At the HSE level, Sr6YGa(BO3)6 [R-3] shows a unit-cell volume (hexagonal axes, Z = 3) of 1184 Å³.

At the r²SCAN level, MnGa2 [P4/mmm] shows a unit-cell volume of 48.93 Å³, a number of atoms in the cell of 3 and a volume per atom of 16.31 Å³.

According to DFT-LDA, Zn2SnTe4 [I-4] has a unit-cell volume (Z = 2) of 422.6 Å³ and a volume per atom of 30.19 Å³.

According to r²SCAN+rVV10, CaGeCl4 [C2] has a unit-cell volume of 323.4 Å³ and a number of atoms in the cell of 12.

At the HSE level, ordered YAgSe0.75S0.25Te [Pm] shows a unit-cell volume of 430.4 Å³ and a number of atoms in the cell of 16.

At the r²SCAN+U level, SrMg14MnO16 [Pmmm] shows a unit-cell volume (32 atoms) of 321.9 Å³ and a volume per atom of 10.06 Å³.

At the r²SCAN level, FePtIrTe5 [P3m1] shows a unit-cell volume (8 atoms) of 215.1 Å³.

According to GGA-PBEsol, Li2ZrF6 [P-31m] has a unit-cell volume (9 atoms) of 99.54 Å³.

At the r²SCAN+rVV10 level, NaSn2F5 [P-1] shows a unit-cell volume of 249.8 Å³ and a number of atoms in the cell of 16.

According to r²SCAN+rVV10, FeOCl [Pmmn] has a unit-cell volume of 96.90 Å³, a number of formula units Z of 2 and a volume per atom of 16.15 Å³.

At the r²SCAN level, Rh3Sn [Pm-3m] shows a unit-cell volume of 60.40 Å³ and a number of atoms in the cell of 4.

According to r²SCAN, MgRhZn [Amm2] has a unit-cell volume (12 atoms) of 175.0 Å³.

At the r²SCAN level, Mg6RuO8 [Fm-3m] shows a unit-cell volume of 602.4 Å³ and a number of formula units Z of 4.

At the GGA-PBEsol level, Pt2PdB [Cmcm] shows a unit-cell volume (16 atoms) of 210.1 Å³.

At the PET-OMAD-S (machine-learned potential) level, AuCd5 [P2_1/m] (remark: doubtful: it relaxed to a cell whose proportions differ from the given one's by over 8%) shows a unit-cell volume of 235.5 Å³ and a number of atoms in the cell of 12.

According to r²SCAN+rVV10, Tl2PbIn2Te3 [I4cm] has a unit-cell volume (32 atoms) of 1007 Å³.

At the PET-OMAD-S (machine-learned potential) level, BeZnS2 [P-4m2] shows a unit-cell volume of 66.29 Å³, a number of formula units Z of 1 and a volume per atom of 16.57 Å³.

At the r²SCAN level, tetragonal SrHfO3 [I4/mcm] shows a unit-cell volume of 271.7 Å³ and a number of atoms in the cell of 20.

At the GGA-PBE level, Cs3LuCl6 [P2_1/c] shows a unit-cell volume (Z = 2) of 784.0 Å³ and a volume per atom of 39.20 Å³.

According to r²SCAN, Co3Cu2 [R-3m] has a unit-cell volume (hexagonal axes, 15 atoms) of 165.5 Å³.

At the r²SCAN+rVV10 level, BaLa2Sb2 [P4/mbm] shows a unit-cell volume (10 atoms) of 348.6 Å³.

According to r²SCAN+U+rVV10, 2H-SrNiO3 has a unit-cell volume of 116.9 Å³ and a number of formula units Z of 2.

According to HSE, K2PbMoWO8 [R3m] has a unit-cell volume (hexagonal axes, 39 atoms) of 672.7 Å³ and a volume per atom of 17.25 Å³.

According to r²SCAN, Li4Be2P2S [I4/mmm] has a unit-cell volume of 251.1 Å³ and a number of atoms in the cell of 18.